We ran r²SCAN+rVV10 on IrO<sub>33</sub>Pb<sub>27</sub>Ti<sub>2</sub> (P1) and found that its volume of the conventional unit cell is 1125 Å³ and its number of atoms in the cell is 63. We ran LDA on SSeSn (Imma) and found that its unit cell volume (24 atoms) is 573.5 Å³. When Co<sub>4</sub>NiPd (P-6m2) is calculated with r2SCAN, the volume of the unit cell (6 atoms) is 69.13 Å³. When MgNSr<sub>3</sub> (Pm-3m) is calculated with r2SCAN, the conventional cell volume (5 atoms) is 153.9 Å³. When Ga<sub>2</sub>RhV<sub>5</sub> (P-4m2) is calculated with MACE-MPA-0 (machine-learned potential), the volume of the unit cell is 108.6 Å³ and the number of atoms in the cell is 8. We ran r²SCAN+rVV10 on AuO<sub>2</sub>Y (R-3m) and found that its unit-cell volume (hexagonal axes) is 195.7 Å³ and its number of formula units Z is 3. We ran r²SCAN+SOC on TaVAl2 (P4/mmm) and found that its volume of the conventional unit cell is 61.59 Å³, its number of atoms in the cell is 4 and its volume per atom is 15.40 Å³. We ran vdW-DF2 on Ga<sub>2</sub>NSc<sub>4</sub> (I4/mmm) and found that its volume of the conventional unit cell (Z = 2) is 276.1 Å³. When AlAs<sub>6</sub>Ga<sub>3</sub>In<sub>2</sub> (C2) is calculated with PBE, the volume of the conventional unit cell (24 atoms) is 612.2 Å³. When In<sub>2</sub>N<sub>3</sub>Sc (P3m1) is calculated with r2SCAN, the unit cell volume is 91.56 Å³ and the number of atoms in the cell is 6. We ran r2SCAN on PRu (P-1) and found that its volume of the conventional unit cell is 323.3 Å³ and its number of atoms in the cell is 24. When InScNP (P3m1) is calculated with r2SCAN, the unit-cell volume is 78.34 Å³ and the number of atoms in the cell is 4.